Simulation summary

[r²SCAN+U shifted to the HSE06 gap] monoclinic Fe2Nb2O7 (space group C2/m): refractive index for 589 nm light polarised at an angle of 9° to the a-axis = 2.08, refractive index at 589 nm for light polarized nearly perpendicular to the ab plane = 2.16, refractive index nb at 589 nm = 2.18